First-principles data

Compound  Symmetry  Functional  Result
AlScCs2Te4  C2  MACE-MPA-0 (machine-learned potential)  unit-cell volume 709.1 Å³; number of formula units Z 2
Sr2Au2PBi  Amm2  DFT-PBEsol  unit-cell volume (12 atoms) 312.2 Å³; volume per atom 26.02 Å³